{"formula": "MgZn2-type DyMg2", "xc": "r²SCAN", "phonon energy at 50% accumulation of the 77 K electrical resistivity [meV]": 7.9}